Simulation summary

Task: estimate the DFT (PBEsol) result for the point defect Pt_Ti in TiPdGe (P31m) (1/9 substitution).
Answer: substitution energy 1.59 eV

Task: estimate the r2SCAN+U result for Mn3(AsO4)2 (P21/c).
Answer: electron density of states mass 0.29 m_e, effective density of conduction states at 300 K 4e+18 per cm³, distance to the next conduction band of its spin 1.21 eV, distance to the conduction bottom of the other spin 0.04 eV, hole mass 2.6 m_e and hole density of states mass 4.0 m_e

Q: What does vdW-DF2 give for BiAsSe2Te (P21/m) (at 3 GPa)?
A: The volume is 29.8 Å³/atom.

Task: estimate the r2SCAN+rVV10 result for CsKNaI3 (P21/m).
Answer: electrons per atom (filled shells, Cs 5p) 6.0, band centre from the valence band top (filled shells, Cs 5p) -7.21 eV, electrons per atom (filled shells, K 3p) 6.0, band centre from the valence band top (filled shells, K 3p) -12.65 eV, electrons per atom (filled shells, I 5p) 5.7 and band centre from the valence band top (filled shells, I 5p) -0.80 eV

Task: estimate the r2SCAN+rVV10 with HSE06 band edges result for Fm-3m InTe(111) on Pnma GeSe(100) (remark: this method failed a lab check: a barrier's change between two metals on one substrate).
Answer: electron barrier 0.736 eV and hole barrier 0.596 eV

Q: What does DFT (r2SCAN) give for Sc3HfIr4 (I4/mmm)?
A: The interband ε2 (0.5 eV) is 54, the interband ε2 (0.75 eV) is 28, the interband ε2 (1 eV) is 22, the interband ε2 (1.25 eV) is 23, the interband ε2 (1.5 eV) is 22 and the interband ε2 (2 eV) is 12.

Q: What does r2SCAN shifted to the HSE06 gap give for BaTa6O16 (Amm2)?
A: The onset of direct absorption at 1 per μm is 4.54 eV, the calculated onset above band gap is 0.81 eV, the onset of direct absorption at 10 per μm is 4.78 eV, the direct absorption at 589 nm is 0.00 per μm and the efficiency of an ideal solar cell 0.5 μm thick by direct absorption is 0.0 %.

Q: What does r2SCAN+rVV10 give for Cu5AlTe4 (I-42m)?
A: The density is 6.41 g/cm³, the energy above competing phases is 160 meV/atom, the cohesive energy is 3.46 eV/atom and the states at Fermi level is 0.03 per eV per atom.

Task: estimate the DFT (r2SCAN) result for PdTa4S8 (P63/mmc).
Answer: plasma frequency 1.76 eV, rms Fermi velocity 2.22 ×10⁵ m/s, resistivity times mean free path 37.3 ×10⁻¹⁶ Ω m², lowest plasma frequency 1.73 eV, highest plasma frequency 1.80 eV and resistivity times mean free path along best axis 35.0 ×10⁻¹⁶ Ω m²

Task: estimate the r2SCAN+rVV10 result for hexagonal Li3P(0001)/cubic LaP(100).
Answer: work of separation 0.639 J/m², shortest distance across 2.46 Å and interface dipole -0.742 eV

Q: What does DFT (r2SCAN) give for a random solid solution of Pt2Si1.5Sn1.5 (P63/mmc)?
A: The mixing energy is 49.6 meV/atom, the interaction parameter is 0.331 eV per shared site, the density is 10.74 g/cm³ and the volume above Vegard's law is 1.5 %.

Q: What does DFT (r2SCAN) give for Ra3Si6O9N4 (P3)?
A: The mean Bader basin volume (Ra) is 28.4 Å³, the mean Bader basin volume (Si) is 3.0 Å³, the mean Bader basin volume (O) is 17.0 Å³ and the mean Bader basin volume (N) is 16.5 Å³.

Q: What does DFT (r2SCAN) give for La11Ni4Si6 (C2/m)?
A: The states at the Fermi level per eV per atom of its element (La 5d) is 0.70, the states at the Fermi level per eV per atom of its element (La 4f) is 0.056, the states at the Fermi level per eV per atom of its element (Ni 3d) is 0.29 and the states at the Fermi level per eV per atom of its element (Si 3p) is 0.20.

Task: estimate the HISS result for the neutral point defect In_V in VNi5In (P4/mmm) (28 atoms per supercell).
Answer: density of states within about 0.4 eV of the Fermi level 0.217 states/eV per atom

Task: estimate the DFT (r2SCAN) result for GaCrS3 (Pnma).
Answer: gap slope with pressure 0.5 meV/GPa, calculated gap slope with log volume -0.02 eV, calculated least direct gap slope with log volume 0.34 eV, log moment slope with log volume 0.27 and hydrostatic bulk modulus 42.1 GPa

Task: estimate the r2SCAN+U+rVV10 result for CsAgFe2I8 (P-3).
Answer: calculated least direct gap 1.21 eV and calculated band gap with spin-orbit coupling 1.10 eV